TiSnO4 (space group I-4m2)
functional: r2SCAN meta-GGA
remark: signs depend on the cell's orientation
electro-optic tensor element r<sub>51</sub>: 46.6 pm/V
electro-optic tensor element r<sub>13</sub>: 4.84 pm/V

Au1 Ni2 Sn2 (space group No. 156), at 9 GPa
functional: DFT (PBEsol)
lowest ω<sub>opt</sub>(Γ) (< 0 if imaginary): 82.34 cm^-1

alpha-AgI<sub>3</sub>O<sub>8</sub>
functional: r2SCAN meta-GGA
number of 4d electrons per silver atom in filled states: 9.9
occupied Ag 4d band center relative to the valence band maximum: -0.82 eV
number of 5p electrons per iodine atom in filled states: 2.2
occupied I 5p band center relative to the valence band maximum: -5.83 eV
number of 2p electrons per oxygen atom in filled states: 4.8
occupied O 2p band center relative to the valence band maximum: -3.21 eV

Sn2 Ta1 (space group No. 70)
functional: r2SCAN meta-GGA
400–700 nm absorption cross section per volume of a sphere in water in the small-particle limit: 12 μm²/μm³
700–1350 nm absorption cross section per volume of a sphere in water in the small-particle limit: 5.8 μm²/μm³

Ag2InGaTe4 (space group I-4), F on Te's site, in the growth that favours it most
functional: r2SCAN+rVV10 with HSE06 band edges
defect formation enthalpy with the Fermi energy at midgap: 1.81 eV

Co3 Mg1 Sc4 (space group No. 123)
functional: r2SCAN meta-GGA
magnetization M: 0.14 Bohr magnetons per atom

Sb8Se9S3 (space group P-1)
functional: r2SCAN+rVV10
mean onsite force constant of the antimony atoms: 101 N/m
mean onsite force constant of the selenium atoms: 90 N/m
mean onsite force constant of the sulfur atoms: 90 N/m

Li2MgGa (space group Fm-3m)
functional: LAK
average volume per atom: 16.5 Å³ per atom

Ni3 S1 Se1 Tl2 (space group No. 160)
functional: r2SCAN meta-GGA
density of electronic states g(E) within roughly 0.2 eV on either side of the Fermi level: 0.658 states/eV per atom
Hill-averaged shear modulus G<sub>H</sub>: 23.56 GPa
VRH Young's modulus: 62.80 GPa
elastic tensor component C<sub>11</sub>: 97.68 GPa
elastic tensor component C<sub>12</sub>: 61.78 GPa
elastic tensor component C<sub>13</sub>: 40.38 GPa

Pb4SSe3 (space group Pmmm)
functional: r2SCAN meta-GGA
lowest ω<sub>opt</sub>(Γ) (< 0 if imaginary): -47.31 cm^-1

Ga<sub>0.5625</sub>Al<sub>0.4375</sub>N/Ga<sub>0.875</sub>Al<sub>0.125</sub>N heterojunction, (0001) orientation, at the in-plane lattice constant of AlN
functional: HSE06 with spin–orbit coupling
remark: this method failed a lab check: barrier for holes
valence-band edge of Ga0.5625Al0.4375N above that of Ga0.875Al0.125N: -0.295 eV

VCoIr6 (space group P4/mmm)
functional: r2SCAN meta-GGA
product of resistivity and electron mean free path along the least favourable axis: 12.6 ×10⁻¹⁶ Ω m²